Calculated properties

We ran DFT (r2SCAN) on Mg₂₃RuY₆ in #225 and found that its energy above hull (E_hull) is 0.0 meV atom⁻¹, its cohesive energy (E_coh) is 2.46 eV/atom, its density of states at the Fermi level is 0.67 per eV per atom, its unrenormalised electronic heat capacity coefficient is 47.1 mJ/(mol K²) and its mass density is 2.71 g/cm^3.
When Co₂InNp₂ in #127 is calculated with DFT (r2SCAN), the energy above hull (E_hull) is 50 meV atom⁻¹, the cohesive energy (E_coh) is 4.24 eV/atom, the density of states at the Fermi level is 1.00 per eV per atom, the unrenormalised electronic heat capacity coefficient is 11.75 mJ/(mol K²), the mass density is 12.12 g/cm^3 and the ΔEf with SOC is -0.138 eV/atom.
When Co₅Ga₃ in #65 is calculated with DFT (r2SCAN), the energy above hull (E_hull) is 4 meV atom⁻¹, the cohesive energy (E_coh) is 4.16 eV/atom, the density of states at the Fermi level is 0.27 per eV per atom, the unrenormalised electronic heat capacity coefficient is 5.04 mJ/(mol K²) and the mass density is 9.03 g/cm^3.
We ran r2SCAN+rVV10 on (ZrO₂)₀.₈₂₄(La₂O₃)₀.₁₇₆ glass (remark: a learned potential made the glass) and found that its vibrational contribution to the entropy at 300 K is 2.53 k_B per atom and its ZPE is 62.6 meV atom⁻¹.